- C15H16O2S2 (P-1): r2SCAN+rVV10 electrons per atom (filled shells, S 3p) 4.0, band centre from the valence band top (filled shells, S 3p) -2.62 eV